| Compound | Symmetry | System | Method | H adsorption energy (HSE06+D4) [eV] |
|---|---|---|---|---|
| orthorhombic AgPSe | Pnma | (100) face | the study of adsorption in HSE06+D4 (starting from r²SCAN's structures) | 0.66 |